formula	symmetry	method	spectral extent of optical hyperbolicity [eV]	interband ε_2 averaged over 800–2500 nm
Mg₆GaSn	Amm2, no. 38	DFT-r2SCAN	0.00	76